Computed values

Within DFT-r2SCAN, Y$_2$ScIn$_2$ (space group P4/mbm, no. 127) is found to have a cell volume (Z = 2) of 274.0 Å³ and a volume per atom of 27.40 Å³.
La$_6$CoIn$_2$ (space group P-62m, no. 189) was studied in DFT-r2SCAN, where its cell volume equals 280.4 Å³ and its number of formula units Z equals 1.
Within optPBE-vdW, Mg$_3$Hg$_2$Se$_2$Te$_3$ (space group Imm2, no. 44) is found to have a cell volume (20 atoms) of 659.4 Å³ and a volume per atom of 32.97 Å³.
Within DFT (LDA), rock-salt TaC (space group Fm-3m) is found to have a cell volume of 85.72 Å³ and a number of atoms in the cell of 8.
Within MACE-MPA-0 (machine-learned potential), Mg$_3$BN$_3$ (space group P4/mmm, no. 123) is found to have a cell volume (7 atoms) of 76.30 Å³.
Within DFT-PBEsol, PbHg$_2$ZnTe$_4$ (space group Pmm2, no. 25) is found to have a cell volume (8 atoms) of 281.5 Å³.
PuRh$_3$B$_2$ (space group P6/mmm, no. 191) was studied in DFT-r2SCAN, where its cell volume (Z = 1) equals 79.20 Å³.
CrMoO6 (space group P4/mmm) was studied in DFT (LDA), where its cell volume equals 99.50 Å³ and its number of formula units Z equals 1.
Ba8AsP3Cl4 (space group R-3m) was studied in r²SCAN+rVV10, where its cell volume (hexagonal axes) equals 1683 Å³ and its number of formula units Z equals 3.
cubic antiperovskite La$_3$AlN was studied in MACE-MPA-0 (machine-learned potential), where its cell volume equals 129.5 Å³ and its number of formula units Z equals 1.
Within DFT-PBEsol, L21 ScCu$_2$Al is found to have a cell volume (16 atoms) of 230.1 Å³.
Within DFT-r2SCAN, Ba$_2$Al$_2$P$_2$O (space group I4/mmm, no. 139) is found to have a cell volume of 336.7 Å³ and a number of atoms in the cell of 14.
Within r²SCAN+SOC, Sn$_4$Te$_3$Se (space group Pm-3m, no. 221) is found to have a cell volume (8 atoms) of 248.1 Å³.
Within r²SCAN+rVV10, Gd2SiO5 (space group P21/c) is found to have a cell volume of 409.9 Å³ and a number of formula units Z of 4.
Na$_2$CS$_3$ (space group C2/c, no. 15) was studied in r²SCAN+rVV10, where its cell volume equals 609.1 Å³, its number of formula units Z equals 4 and its volume per atom equals 25.38 Å³.
Within DFT-HSE06, Ag$_2$HgI$_4$ (space group I-42m, no. 121) is found to have a cell volume (14 atoms) of 559.9 Å³.
Within MACE-MPA-0+D3(BJ) (machine-learned potential), ZrO$_2$ (space group P3$_1$21, no. 152) is found to have a cell volume of 229.8 Å³ and a number of atoms in the cell of 9.
Within MACE-MPA-0 (machine-learned potential), BeZn$_3$Te$_4$ (space group I-42m, no. 121) is found to have a cell volume (Z = 2) of 447.6 Å³.
Mg$_2$Nb$_2$Zr (space group I4/mmm, no. 139) was studied in PET-OMAD-S (machine-learned potential), where its cell volume equals 196.2 Å³ and its number of atoms in the cell equals 10.
NaAgMnCl$_4$ (space group P2/m, no. 10) was studied in r²SCAN+U+rVV10, where its cell volume equals 163.9 Å³ and its number of formula units Z equals 1.
zinc-blende GaAs (space group F-43m) was studied in SevenNet-0 (machine-learned potential), where its cell volume equals 190.2 Å³ and its number of atoms in the cell equals 8.
Within r²SCAN+U, AgFe$_2$F$_3$ (space group C2, no. 5) is found to have a cell volume (12 atoms) of 264.8 Å³.
Within DFT-HSE06, SnSe (space group P6$_3$mc, no. 186) is found to have a cell volume of 159.6 Å³ and a number of formula units Z of 2.
Within DFT-r2SCAN, La2NiRh3Si4 (space group P-4m2) is found to have a cell volume (10 atoms) of 173.3 Å³.